Simulation summary

formula; space group; functional; μn (photodiode) [cm²/Vs]; μp in the photodiode [cm²/Vs]
Na5BiO5; C2/m; AMSET (on r²SCAN's bands); 47.7; 1.1